Computed values

At the HSE06 level, CsRbPtC2 (space group P3m1) shows a theoretical band gap of 1.93 eV. According to r²SCAN+rVV10, RbCoBr3 (space group I4/mcm, no. 140) has a maximum magnetic moment on an individual atom of 2.54 Bohr magnetons and a magnetisation μ0M of 0.00 T. Measurements on RbCoBr3 (P63/mmc) find an ordered moment of 3.4 μB (for Co, 4.4 K).